With r2SCAN, we obtain for CuV(PO4)2 (P21/m, No. 11) a magnetic moment of 0.00 μB per formula unit.
With r2SCAN, we obtain for GaAl (P-3m1, No. 164) a magnetic moment per formula unit of 0.00 μB.
Calculations on BaCdOTe (P4/nmm) with r2SCAN (remark: the magnetic order is undecided) yield a net magnetic moment of 0.07 μB per formula unit.
With PBEsol, we obtain for Co10Ni3Pt3 (Imm2, No. 44) (remark: another spin order may be lower) a total spin moment of 20.16 μB per formula unit.
With r2SCAN, we obtain for BaPb2Tm6S12 (P-6, No. 174) (remark: 4f moments left out) a magnetic moment of 0.00 μB per formula unit.
With r²SCAN+rVV10, we obtain for AgAuSb2Te2 (Cc) a total spin moment per formula unit of 0.00 μB.
Calculations on La6RhGe2S14 (P1, No. 1) with r2SCAN yield a total spin moment of 1.00 μB/formula unit.
With r2SCAN, we obtain for Rb2KCuF6 (I4/m) a total magnetic moment per formula unit of 0.00 μB.
With PBEsol, we obtain for Pb3Zr2N2S2 (P-3m1, No. 164) a magnetic moment of 0.00 μB per formula unit.
With r2SCAN, we obtain for HfZrOsSn2 (I4mm, No. 107) a magnetic moment of 0.00 μB/formula unit.
Calculations on LiNi2S2 (P-3m1, No. 164) with r2SCAN (remark: the magnetic order is undecided) yield a magnetic moment per formula unit of 1.39 μB.
Calculations on W2Co6AlCu3 (I4mm, No. 107) with PBEsol (remark: another spin order may be lower) yield a magnetic moment of 3.13 μB per formula unit.
Calculations on K2CoNiO3 (C2/c, No. 15) with PBE+U yield a net magnetic moment of 0.00 μB per formula unit.
Calculations on Li4CuWO6 (C2, No. 5) with r2SCAN yield a magnetic moment of 0.00 μB per formula unit.
Calculations on Na2HgO2 (I4/mmm) with HSE06 yield a magnetic moment of 0.00 μB per formula unit.
Calculations on Ba8CuZnGa2N8 (C2/m, No. 12) with optB86b-vdW yield a total magnetic moment of 0.00 μB per formula unit.
With HSE06, we obtain for MnGa3 (P42/mnm, No. 136) (remark: other calculations of this phase find no net moment) a total magnetic moment of 1.00 μB per formula unit.
Calculations on Ca5Pb2VBr16 (Cm, No. 8) with HSEsol (remark: the magnetic order is undecided) yield a net moment per formula unit of 3.00 μB.
With r2SCAN, we obtain for KSrSc4Au6Ge6 (P3, No. 143) a total spin moment per formula unit of 0.00 μB.
With PBE, we obtain for L10 NiFe (P4/mmm, No. 123) a net magnetic moment of 3.28 μB/formula unit.
Calculations on Mn3Cu13 (Im-3m, No. 229) with r2SCAN yield a magnetic moment of 0.00 μB/formula unit.
With r²SCAN+rVV10, we obtain for AuSiF6 (P-1) a total magnetic moment of 1.00 μB/formula unit.
Calculations on SrCaFeGeO6 (P42/mmc, No. 131) with PBEsol (remark: another spin order may be lower) yield a total magnetization per formula unit of 3.79 Bohr magnetons.
Calculations on antiperovskite Sc3InN with r2SCAN yield a total magnetic moment of 0.00 μB/formula unit.